Q: What does DFT-LDA give for CaAl2ZrO6 (space group P4/mmm)?
A: The volume of the conventional unit cell is 94.64 Å³ and the number of atoms in the cell is 10.

Q: What does vdW-DF3-opt2 give for full-Heusler NbNi2Sn?
A: The unit cell volume (16 atoms) is 233.4 Å³.